Q: What does DFT-r2SCAN give for Li4AlOsO6 (No. 5)?
A: The unsigned quadrupole coupling constant (QCC) of Al is 0.338 MHz.